Computed values

NbCo2Cu (P3m1)
functional: PBEsol
remark: another spin order may be lower
magnetic moment: 2.98 μB per formula unit